DFT results

We ran DFT-r2SCAN on intermetallic Ta₂BeNb₃ (R3̄m) and found that its conventional cell volume (hexagonal axes, Z = 3) is 304.2 Å³. We ran DFT-r2SCAN on intermetallic Zr₂Co₃Ni (R3̄m) and found that its conventional cell volume (hexagonal axes) is 252.2 Å³ and its number of atoms in the cell is 18. We ran DFT-PBEsol on NbSbO5 (P21/c) and found that its conventional cell volume is 332.6 Å³ and its number of formula units Z is 4. When mercury gallium chloride (HgGaCl₄) (P1̄) is calculated with r²SCAN+D3(BJ), the conventional cell volume (Z = 2) is 324.4 Å³ and the volume per atom is 27.03 Å³. When Sc2Mg2Ir4B (I4/mmm) is calculated with DFT-r2SCAN, the conventional cell volume (18 atoms) is 272.9 Å³. When La3Pt4Au2 (C2/m) is calculated with DFT-r2SCAN, the conventional cell volume is 417.1 Å³ and the number of atoms in the cell is 18. When copper manganese bromide (CuMn₂Br₆) (Ibam) is calculated with r²SCAN+U+rVV10, the conventional cell volume is 1072 Å³ and the number of atoms in the cell is 36. When MnCo (P4/mmm) is calculated with DFT-r2SCAN, the conventional cell volume is 97.44 Å³ and the number of atoms in the cell is 8.